Calculated properties

## Ca16Sn15SiO48 (No. 2)
GGA-PBEsol results
unit cell volume: 972.8 Å³
number of formula units Z: 1

## In4SnSb2Se (Ama2)
r²SCAN results
unit cell volume (Z = 4): 1097 Å³

## Ru2NbSn (No. 139)
r²SCAN results
unit cell volume: 128.9 Å³
number of formula units Z: 2
volume per atom: 16.11 Å³

## BaPd2Bi2 (No. 123)
PET-OMat-S (machine-learned potential) results
unit cell volume (5 atoms): 140.0 Å³
volume per atom: 28.00 Å³

## Ag2SiO3 (silver metasilicate) (No. 19)
GGA-PBEsol results
unit cell volume (24 atoms): 316.0 Å³

## Mg2Zr (I4/mmm)
r²SCAN results
unit cell volume: 133.6 Å³
number of atoms in the cell: 6

## Cs3PS3 (No. 198)
HSEsol results
unit cell volume (Z = 4): 1019 Å³
volume per atom: 36.41 Å³

## KFeCl4 (potassium tetrachloridoferrate(III)) (No. 6)
r2SCAN+U+rVV10 results
unit cell volume (12 atoms): 347.5 Å³
volume per atom: 28.96 Å³

## CdAg (No. 141)
MACE-MPA-0 (machine-learned potential) results
unit cell volume: 155.8 Å³
number of formula units Z: 4

## NaV2O5 (Pmmn)
r²SCAN results
unit cell volume (16 atoms): 194.1 Å³

## Mg3Pt2Au (No. 123)
GGA-PBEsol results
unit cell volume: 95.74 Å³
number of atoms in the cell: 6

## Na2Sr2Ti9V2TcO28 (R-3)
r2SCAN+U results
unit cell volume (hexagonal axes, 132 atoms): 1456 Å³

## PrCrO3 (praseodymium orthochromite) (No. 62)
r2SCAN+rVV10 results
unit cell volume: 230.4 Å³
number of formula units Z: 4

## YPt5 (No. 186)
r²SCAN results
unit cell volume (Z = 2): 210.6 Å³
volume per atom: 17.55 Å³

## L11 CoPt
EAM (force field) results
unit cell volume (hexagonal axes): 77.46 Å³
number of atoms in the cell: 6
volume per atom: 12.91 Å³

## Ti2MnIr (No. 123)
r²SCAN results
unit cell volume: 55.36 Å³
number of formula units Z: 1

## PtTa2Te3Se3 (No. 8)
r2SCAN+rVV10 results
unit cell volume (Z = 2): 448.7 Å³
volume per atom: 24.93 Å³

## ZnNiFeGaO5 (No. 156)
r2SCAN+U results
unit cell volume: 94.68 Å³
number of formula units Z: 1

## Fe5Rh4Ir (P4/m)
MACE-MPA-0 (machine-learned potential) results
unit cell volume: 137.2 Å³
number of atoms in the cell: 10

## Cs3PaNp2Se6 (No. 12)
r2SCAN+rVV10 results
unit cell volume (Z = 2): 801.8 Å³

## CdIn2S4 (cadmium thioindate) (No. 227)
r²SCAN results
unit cell volume: 1302 Å³
number of formula units Z: 8

## ZrO(C2O4) (zirconyl oxalate) (No. 129)
r2SCAN+rVV10 results
unit cell volume: 198.7 Å³
number of atoms in the cell: 16

## TiV2C2 (R-3m)
r²SCAN results
unit cell volume (hexagonal axes, 15 atoms): 158.6 Å³
volume per atom: 10.57 Å³

## Mg (elemental magnesium) (No. 229)
GGA-PBE results
unit cell volume: 45.50 Å³
number of atoms in the cell: 2

## Y2ScPt2 (No. 127)
r²SCAN results
unit cell volume: 225.0 Å³
number of formula units Z: 2

## wurtzite magnesium telluride
r2SCAN+rVV10 results
unit cell volume: 133.7 Å³
number of formula units Z: 2

## Sc4As2S3 (P-3m1)
r2SCAN+rVV10 results
unit cell volume: 189.8 Å³
number of atoms in the cell: 9
volume per atom: 21.09 Å³

## HfVS2Se2 (No. 8)
rVV10 results
unit cell volume (12 atoms): 263.4 Å³
volume per atom: 21.95 Å³

## Pb4Cd2Te5Se (C2/m)
GGA-PBEsol results
unit cell volume: 732.7 Å³
number of formula units Z: 2

## CaIr2GeSi (No. 107)
r²SCAN results
unit cell volume (Z = 2): 172.7 Å³
volume per atom: 17.27 Å³

## Al3In3Ga2P6As2 (No. 1)
GFN1-xTB (tight binding) results
unit cell volume: 372.3 Å³
number of formula units Z: 1

## LuIr3B2 (P6/mmm)
r²SCAN results
unit cell volume: 79.02 Å³
number of atoms in the cell: 6
volume per atom: 13.17 Å³